Computed values

crystal & space group & measured & functional & result \\
\hline
KMnO4 & I41/a & KMnO4 (Pnma): cohesive energy 2203.8 kJ/mol (298 K); KMnO4 (phase not stated): density 2.703 g/cm³ (orthorhombic crystals) & DFT-r2SCAN & calculated density 2.77 g/cm^3; E_coh per atom 4.13 eV per atom \\
Ca3Ru(CN)4 & P1 & - & r2SCAN+rVV10 & calculated density 2.95 g/cm^3; E_coh per atom 5.84 eV per atom \\
ferrous fluoride & No. 10 & FeF2 (rutile, P42/mnm): density 4.28 g/cm³ & r2SCAN+U+rVV10 & calculated density 4.28 g/cm^3; ΔE vs. competing phases 59 meV atom⁻¹ \\
KBiO2 & Fdd2 & - & r2SCAN+rVV10 & calculated density 6.39 g/cm^3; ΔE vs. competing phases 40 meV atom⁻¹; E_coh per atom 3.77 eV per atom \\
Sr5Ni3Al2O14 & C2 & - & DFT-r2SCAN & calculated density 5.24 g/cm^3; ΔE vs. competing phases 54 meV atom⁻¹; E_coh per atom 5.30 eV per atom \\
Cu3NdBa2O6 & No. 123 & - & DFT-r2SCAN & calculated density 6.49 g/cm^3; ΔE vs. competing phases -19 meV atom⁻¹; DOS(EF) 0.12 per eV per atom \\
Au2Hf & No. 139 & - & DFT-r2SCAN & calculated density 17.35 g/cm^3; ΔE vs. competing phases -45 meV atom⁻¹; E_coh per atom 5.01 eV per atom; DOS(EF) 0.36 per eV per atom \\
FeNaAs2O7 & No. 5 & - & r2SCAN+U & calculated density 4.19 g/cm^3; ΔE vs. competing phases -12 meV atom⁻¹ \\
BaCd3O4 & Pm-3m & - & DFT-PBEsol & calculated density 7.423 g/cm^3; average nearest-neighbor distance ⟨dNN⟩ 2.469 Å; lattice parameter along the a axis 4.939 Å; mean bond length at the Cd site for 6-fold coordination 2.469 Å; mean bond length at the Ba site for 6-fold coordination 2.469 Å \\
HfFeRu4Ge2 & I41/amd & - & DFT-PBE & calculated density 11.30 g/cm^3; ΔE vs. competing phases 3 meV atom⁻¹; E_coh per atom 6.10 eV per atom; DOS(EF) 0.26 per eV per atom \\
CoUC2 & No. 129 & - & DFT-r2SCAN & calculated density 12.17 g/cm^3; E_coh per atom 6.51 eV per atom \\
BaGa2Se4 & I422 & BaGa2Se4 (SrAl2Se4 type, Cccm): density 4.78 g/cm³ (directly measured density) & r2SCAN+rVV10 & calculated density 4.93 g/cm^3; ΔE vs. competing phases 8 meV atom⁻¹; E_coh per atom 3.99 eV per atom \\